DFT results

[r²SCAN] Ca₇V₃N₉ (P2₁/m): electron effective mass m* = 1.00 m0
[r²SCAN+rVV10] CdSbAt (P21/m): electron effective mass m* = 0.16 m0